## MnPd2Cd in I4/mmm, #139, neutral vacancy on the Mn sublattice (VMn), Mn-rich
r2SCAN meta-GGA results
formation enthalpy: 1.44 eV

## Ni2MoO6 in P321, #150
r2SCAN+U results
bulk modulus K: 177 GPa

## a-Ta0.59Ga0.29Hf0.12O2.15
r2SCAN+rVV10 results
remark: a learned potential made the glass
density (d): 7.189 g cm⁻³
Young's modulus (Y): 99.467 GPa
mean cation coordination number: 5.450
bond length averaged over all bonds: 1.968 Å
per-atom formation energy: -2.851 eV per atom

## LiIrB in Fddd
r2SCAN meta-GGA results
resistivity × MFP, worst axis: 76.5 ×10⁻¹⁶ Ω m²

## Rb2Mg5As4 in Cmcm, #63, Sc at the Mg position (ScMg), site 8f at 0 0.36 0.61
r2SCAN+rVV10 with HSE06 band edges results
remark: further charges may be stable
unpaired electron count at charge +1: 0.00
unpaired electron count at charge 0: 1

## body-centered tetragonal In(110) contact to cubic ZnS(110), fit 2
r2SCAN+rVV10 with HSE06 band edges results
remark: this method failed a lab check: a barrier's change between two metals on one substrate
n-type barrier height: 1.57 eV
p-type barrier height: 1.83 eV
lab value: In on ZnS: Schottky barrier for electrons 1.5 eV (vacuum-cleaved, photoresponse)

## L12 TiPt3 in Pm-3m, #221, +2% uniaxial strain along [111]
EAM (force field) results
lowest zone-center optical phonon frequency (negative if imaginary): 86.17 1/cm

## PdSnSb in P2_1/c, #14
r2SCAN meta-GGA results
density of electronic states at εF: 0.19 per eV per atom

## monoclinic gallia, Li at the Ga position next to N at the O position (LiGa–NO)
HSE06 hybrid DFT results
total spin moment for q = +3: 0 μB
total spin moment for q = +2: 1 μB
total spin moment for q = +1: 2 μB
total spin moment for q = 0: 1 μB
total spin moment for q = -2: 1 μB
total spin moment for q = -3: 0 μB

## BiI2Br in C2/m, #12
r2SCAN+rVV10 results
CB effective mass mn* within the layers: 0.46 m0
me* (DOS): 0.77 m0
conduction-band effective DOS at 300 K: 1.7e+19 per cm³
E_CB2 − E_CB1: 0.19 eV
effective hole mass: 0.95 m0
in-plane effective mass of holes: 1.1 m0

## Gd2CI2 in P-3m1, #164
r2SCAN+rVV10 shifted to the HSE06 gap results
n⊥c (λ = 589 nm): 2.60
index of refraction for c-polarized light (589 nm): 3.01

## Ag(111) on top of Al2O3(0001) (corundum type)
r2SCAN+rVV10 results
remark: this method failed a lab check: a work of adhesion's change between two substrates
W_sep: 0.91 J/m^2
adhesion energy Wad (capped at twice the metal's surface energy): 0.91 J/m^2
wetting angle: 105 °
lab value: Ag on Al2O3: work of adhesion 0.435 J/m² (polycrystal, solid metal, sintered at 700 C in H2)

## Y7ScO12 in C2/c
r2SCAN meta-GGA results
theoretical density: 4.91 g cm⁻³
decomposition energy (negative if stable): 14 meV/atom
cohesive energy per atom: 7.21 eV per atom

## Sr3(BO3)P in P6_3/mmc, #194
r2SCAN meta-GGA results
phonon free energy Fph(50 K): 66 meV/atom
phonon free energy Fph(100 K): 63 meV/atom
phonon free energy Fph(200 K): 50 meV/atom
phonon free energy Fph(298 K): 28 meV/atom
phonon free energy Fph(600 K): -76 meV/atom
phonon free energy Fph(1000 K): -268 meV/atom

## ordered Sr0.5Ca0.5MnO3 in Pmc2_1, #26
HSE06 hybrid DFT results
theoretical minimum vertical gap between the valence and conduction bands: 2.31 eV

## KV5S8 in Cm, #8, at 300 K
r2SCAN meta-GGA results
κL along a in a single 100 nm grain: 1.7 W/m·K
intragrain lattice thermal conductivity along b for a grain size of 100 nm: 5.0 W/m·K
grain-interior phonon thermal conductivity parallel to c at 100 nm grain size: 1.6 W/m·K